Within r²SCAN, Mg$_3$CaTe$_4$ (R$\bar{3}$m) is found to have a net moment of 0.00 μB/atom.